Computed values

| Formula | Symmetry | System | Method | Remark | Result |
|---|---|---|---|---|---|
| tetragonal SrAu2S2 | I4_1/amd | P_S | HSE | - | ε(+/0) − Ev 0.38 eV; donor ionization energy (+/0) 2.04 eV; acceptor ionization energy (0/−) 0.90 eV; Ec − ε(0/−) 1.53 eV |
| tetragonal MgGa2O4 | P4_122 | V_O, site 8d at 0.01 0.26 0.75 | HSE | further charges may be stable | ε(2+/0) − Ev 2.95 eV; Ec − ε(2+/0) 1.81 eV |
| Ag2GeO3 | P212121 | interstitial Ag | r2SCAN with HSE06 band edges | - | ε(+/0) − Ev 1.23 eV; donor ionization energy (+/0) 0.08 eV |
| CaB4O7 | Pmn21 | O vacancy, site 2a at 0 0.78 0.6 | DD-RSH-CAM | further charges may be stable | ε(2+/0) − Ev 5.67 eV; Ec − ε(2+/0) 5.36 eV; acceptor ionization energy (0/−) 7.30 eV; Ec − ε(0/−) 3.74 eV; ε(−/2−) − Ev 7.63 eV; Ec − ε(−/2−) 3.41 eV |
| wurtzite AlN | P6_3mc | Cr_Al | HSE | - | ε(−/2−) − Ev 5.11 eV; Ec − ε(−/2−) 0.49 eV |
| amorphous LaAlO3 | - | Sb_Al, mean over sites | HSE | this method failed its lab check; a learned potential made the glass | ε(2+/+) − Ev 2.83 eV; Ec − ε(2+/+) 2.44 eV; ε(+/0) − Ev 1.96 eV; donor ionization energy (+/0) 3.30 eV; acceptor ionization energy (0/−) 4.27 eV; Ec − ε(0/−) 1.00 eV |
| Ca3In2Si3O12 | Ia-3d | In on Ca's site | r2SCAN with HSE06 band edges | - | ε(+/0) − Ev 4.38 eV; donor ionization energy (+/0) 1.28 eV; acceptor ionization energy (0/−) 4.39 eV; Ec − ε(0/−) 1.27 eV |
| rhombohedral Ba6SrZr(BO3)6 | R-3 | Be_B | HSE | - | ε(+/−) − Ev 1.39 eV; Ec − ε(+/−) 4.49 eV |
| LaCuOSe | P4/nmm | O vacancy | HSE | further charges may be stable | ε(2+/+) − Ev 0.86 eV; Ec − ε(2+/+) 1.86 eV; ε(+/0) − Ev 1.85 eV; donor ionization energy (+/0) 0.87 eV |
| amorphous ZrO2 | - | Cl_i, mean over sites | HSE | this method failed its lab check; a learned potential made the glass | ε(+/0) − Ev 2.16 eV; donor ionization energy (+/0) 3.05 eV; acceptor ionization energy (0/−) 1.37 eV; Ec − ε(0/−) 3.84 eV; ε(+/−) − Ev 1.77 eV; Ec − ε(+/−) 3.44 eV |
| MgSnN2 | I-42d | N vacancy | HSE | - | ε(3+/2+) − Ev 0.05 eV; Ec − ε(3+/2+) 2.13 eV; ε(2+/+) − Ev 0.16 eV; Ec − ε(2+/+) 2.02 eV; ε(+/0) − Ev 2.15 eV; donor ionization energy (+/0) 0.03 eV |
| monoclinic HfO2 | P2_1/c | Lu_Hf-Sc_Hf complex | HSE | the host may rearrange around Lu_Hf–Sc_Hf(+2); the host may rearrange around Lu_Hf–Sc_Hf(+1) | ε(2+/+) − Ev 0.24 eV; Ec − ε(2+/+) 5.44 eV |
| monoclinic CuAsO4 | C2/m | Cu_As | HSE | further charges may be stable | acceptor ionization energy (0/−) 0.69 eV; Ec − ε(0/−) 1.46 eV |
| keutschite (AgCu2AsS4) | - | Mo_As | r2SCAN with HSE06 band edges | - | ε(+/0) − Ev 0.72 eV; donor ionization energy (+/0) 0.48 eV; acceptor ionization energy (0/−) 1.11 eV; Ec − ε(0/−) 0.09 eV |
| tetragonal AuAlTe2 | P4_2/m | F_Te | HSE | - | ε(+/−) − Ev 1.47 eV; Ec − ε(+/−) 0.96 eV |
| β-Si3N4 | - | P_i | r2SCAN with HSE06 band edges | - | ε(−/2−) − Ev 4.36 eV; Ec − ε(−/2−) 1.41 eV; ε(2−/3−) − Ev 4.37 eV; Ec − ε(2−/3−) 1.40 eV |
| AgCuS | Pnma | F on S's site | HSE | - | ε(+/−) − Ev 0.62 eV; Ec − ε(+/−) 0.60 eV |
| scheelite-type SrCrO4 | - | O_i | HSE | - | ε(2+/0) − Ev 1.57 eV; Ec − ε(2+/0) 2.27 eV; ε(0/2−) − Ev 3.55 eV; Ec − ε(0/2−) 0.30 eV |
| trigonal Pd3P2S8 | P-3m1 | S_i | r2SCAN+rVV10 with HSE06 band edges | - | ε(2+/+) − Ev 0.45 eV; Ec − ε(2+/+) 2.14 eV; ε(+/0) − Ev 0.70 eV; donor ionization energy (+/0) 1.90 eV; acceptor ionization energy (0/−) 2.07 eV; Ec − ε(0/−) 0.53 eV |
| zinc-blende InP | F-43m | Be_In-C_P complex | HSE | Be_In–C_P(+3) has rearranged away from the named sites | ε(3+/−) − Ev 0.26 eV; Ec − ε(3+/−) 1.09 eV |
| monoclinic ordered Cd0.5Zn0.5Te | Cm | N_Te, site 2a at 0.68 0 0.53 | HSE | - | acceptor ionization energy (0/−) 0.04 eV; Ec − ε(0/−) 1.79 eV |
| alpha-quartz SiO2 | - | C_O-N_O complex | HSE | - | ε(+/0) − Ev 3.47 eV; donor ionization energy (+/0) 4.31 eV |
| orthorhombic ordered Sc0.5Al0.5N | Pmc2_1 | Al_N, site 2a at 0 0.18 0.56 | HSE | further charges may be stable | ε(4+/3+) − Ev 1.68 eV; Ec − ε(4+/3+) 2.54 eV; ε(3+/2+) − Ev 2.36 eV; Ec − ε(3+/2+) 1.87 eV; ε(2+/0) − Ev 2.96 eV; Ec − ε(2+/0) 1.26 eV |
| cubic Ba4Sb6O19 | I23 | W_Sb | HSE | further charges may be stable | ε(+/0) − Ev 2.03 eV; donor ionization energy (+/0) 0.75 eV |